* CuRhSnS4 (space group Imma), absolute temperature 600 K: r2SCAN median mean free path (MFP) of heat-conducting phonons 46 nm, median speed of heat-carrying phonons 2.7 km/s, thermal-conductivity-weighted median phonon lifetime 16 ps
* BaGaSb (space group P3m1), at 600 K: r2SCAN+rVV10 median mean free path (MFP) of heat-conducting phonons 10 nm, median speed of heat-carrying phonons 2.0 km/s, thermal-conductivity-weighted median phonon lifetime 4.6 ps
* CuIn5Te8 (space group P-42m), absolute temperature 600 K: r2SCAN+rVV10 median mean free path (MFP) of heat-conducting phonons 23 nm, median speed of heat-carrying phonons 1.4 km/s, thermal-conductivity-weighted median phonon lifetime 14 ps
* Cs5GeAs3 (space group Pnma), absolute temperature 300 K: r2SCAN+rVV10 median mean free path (MFP) of heat-conducting phonons 9.5 nm, median speed of heat-carrying phonons 1.2 km/s, thermal-conductivity-weighted median phonon lifetime 7.1 ps
* CaMg5S6 (space group C2/m), at 600 K: r2SCAN median mean free path (MFP) of heat-conducting phonons 11 nm, median speed of heat-carrying phonons 4.0 km/s, thermal-conductivity-weighted median phonon lifetime 2.3 ps
* TlBaAsS4 (space group P21/m), absolute temperature 300 K: r2SCAN+rVV10 median mean free path (MFP) of heat-conducting phonons 13 nm, median speed of heat-carrying phonons 1.3 km/s, thermal-conductivity-weighted median phonon lifetime 8.8 ps
* FeAuF6 (space group R-3), absolute temperature 300 K: r2SCAN+U median mean free path (MFP) of heat-conducting phonons 27 nm, median speed of heat-carrying phonons 2.8 km/s, thermal-conductivity-weighted median phonon lifetime 9.5 ps
* VSe5 (space group Cmcm), absolute temperature 600 K: r2SCAN+rVV10 median mean free path (MFP) of heat-conducting phonons 11 nm, median speed of heat-carrying phonons 1.9 km/s, thermal-conductivity-weighted median phonon lifetime 5.1 ps
* Ba2HI2F (space group P-4m2), at 600 K: r2SCAN+rVV10 median mean free path (MFP) of heat-conducting phonons 5.9 nm, median speed of heat-carrying phonons 1.6 km/s, thermal-conductivity-weighted median phonon lifetime 3.5 ps
* Rb2PtAs2 (space group Cmcm), absolute temperature 300 K: r2SCAN+rVV10 median mean free path (MFP) of heat-conducting phonons 11 nm, median speed of heat-carrying phonons 1.4 km/s, thermal-conductivity-weighted median phonon lifetime 7.3 ps
* BaNi2(PO4)2 (space group R-3), absolute temperature 600 K: r2SCAN+U median mean free path (MFP) of heat-conducting phonons 8.0 nm, median speed of heat-carrying phonons 2.8 km/s, thermal-conductivity-weighted median phonon lifetime 2.6 ps
* BiSc3S6 (space group P21/m), absolute temperature 600 K: r2SCAN median mean free path (MFP) of heat-conducting phonons 2.2 nm, median speed of heat-carrying phonons 1.8 km/s, thermal-conductivity-weighted median phonon lifetime 1.1 ps
* Ba3Mn2ScO9 (space group P63/mmc), at 300 K: r2SCAN+U median mean free path (MFP) of heat-conducting phonons 46 nm, median speed of heat-carrying phonons 3.1 km/s, thermal-conductivity-weighted median phonon lifetime 13 ps
* K2NiF4-type Rb2MgF4 (space group I4/mmm), absolute temperature 300 K: r2SCAN median mean free path (MFP) of heat-conducting phonons 21 nm, median speed of heat-carrying phonons 2.3 km/s, thermal-conductivity-weighted median phonon lifetime 7.8 ps
* CuCr5Se8 (space group F-43m), at 600 K: r2SCAN median mean free path (MFP) of heat-conducting phonons 24 nm, median speed of heat-carrying phonons 2.2 km/s, thermal-conductivity-weighted median phonon lifetime 10 ps
* Cu2ZnGeTe3S (space group Cm), absolute temperature 300 K: r2SCAN+rVV10 median mean free path (MFP) of heat-conducting phonons 120 nm, median speed of heat-carrying phonons 2.1 km/s, thermal-conductivity-weighted median phonon lifetime 48 ps
* Ni2Co(PO4)2 (space group P21), absolute temperature 300 K: r2SCAN+U median mean free path (MFP) of heat-conducting phonons 39 nm, median speed of heat-carrying phonons 3.3 km/s, thermal-conductivity-weighted median phonon lifetime 9.9 ps
* Na2Cd3Br8 (space group C2/m), absolute temperature 300 K: r2SCAN+rVV10 median mean free path (MFP) of heat-conducting phonons 12 nm, median speed of heat-carrying phonons 1.3 km/s, thermal-conductivity-weighted median phonon lifetime 7.8 ps
* marcasite-type osmium diphosphide, absolute temperature 300 K: r2SCAN median mean free path (MFP) of heat-conducting phonons 170 nm, median speed of heat-carrying phonons 3.7 km/s, thermal-conductivity-weighted median phonon lifetime 42 ps
* cupric selenate (space group Pnma), absolute temperature 300 K: r2SCAN median mean free path (MFP) of heat-conducting phonons 11 nm, median speed of heat-carrying phonons 2.4 km/s, thermal-conductivity-weighted median phonon lifetime 4.6 ps
* alpha-yttrium sulfofluoride (space group P4/nmm), absolute temperature 600 K: r2SCAN median mean free path (MFP) of heat-conducting phonons 5.5 nm, median speed of heat-carrying phonons 3.3 km/s, thermal-conductivity-weighted median phonon lifetime 1.6 ps
* KBa3NbO6 (space group R-3c), at 300 K: r2SCAN median mean free path (MFP) of heat-conducting phonons 32 nm, median speed of heat-carrying phonons 2.3 km/s, thermal-conductivity-weighted median phonon lifetime 13 ps
* La3ScO6 (space group R-3), absolute temperature 300 K: r2SCAN median mean free path (MFP) of heat-conducting phonons 68 nm, median speed of heat-carrying phonons 2.6 km/s, thermal-conductivity-weighted median phonon lifetime 21 ps
* ScWN3 (space group P21/m), absolute temperature 300 K: r2SCAN median mean free path (MFP) of heat-conducting phonons 42 nm, median speed of heat-carrying phonons 3.0 km/s, thermal-conductivity-weighted median phonon lifetime 14 ps